Calculated properties

At the HSE06 level, rhombohedral VTl2Te3O12 (R-3m) shows a largest unsigned sphere-projected magnetic moment among vanadium sites of 0.77 Bohr magnetons. At the HSE06 level, tetragonal IrBi2O6 (P42/mnm) shows a largest unsigned sphere-projected magnetic moment among iridium sites of 0.78 Bohr magnetons and a largest unsigned sphere-projected magnetic moment among oxygen sites of 0.20 Bohr magnetons. At the HSE06 level, monoclinic CaCuSe2O6 (C2/c) shows a largest unsigned sphere-projected magnetic moment among copper sites of 0.73 Bohr magnetons. At the HSE06 level, Rb3VCl6 (C2/c) shows a largest unsigned sphere-projected magnetic moment among vanadium sites of 1.76 Bohr magnetons. According to HSE06, tetragonal Ni2O5S (I41/amd) has a largest unsigned sphere-projected magnetic moment among nickel sites of 1.71 Bohr magnetons. At the HSE06 level, Na2Mn(PO4)F (P21/c) shows a largest unsigned sphere-projected magnetic moment among manganese sites of 4.27 Bohr magnetons. According to HSE06, orthorhombic NiLi2Cl5 (Cmcm) has a largest unsigned sphere-projected magnetic moment among nickel sites of 1.08 Bohr magnetons. According to HSE06, monoclinic CuAsF5 (C2/c) has a largest unsigned sphere-projected magnetic moment among copper sites of 0.81 Bohr magnetons. According to HSE06, monoclinic CrAg3Cl7 (Cm) has a largest unsigned sphere-projected magnetic moment among chromium sites of 2.74 Bohr magnetons, a largest unsigned sphere-projected magnetic moment among silver sites of 0.22 Bohr magnetons and a largest unsigned sphere-projected magnetic moment among chlorine sites of 0.16 Bohr magnetons. At the HSE06 level, rhombohedral Mn4CaO8 (R-3m) shows a largest unsigned sphere-projected magnetic moment among manganese sites of 4.13 Bohr magnetons. According to HSE06, CsVMoF6 (Imma) has a largest unsigned sphere-projected magnetic moment among vanadium sites of 2.25 Bohr magnetons and a largest unsigned sphere-projected magnetic moment among molybdenum sites of 1.74 Bohr magnetons. According to HSE06, SrCoRuO5 (C2/c) has a largest unsigned sphere-projected magnetic moment among cobalt sites of 2.84 Bohr magnetons, a largest unsigned sphere-projected magnetic moment among ruthenium sites of 1.58 Bohr magnetons and a largest unsigned sphere-projected magnetic moment among oxygen sites of 0.22 Bohr magnetons.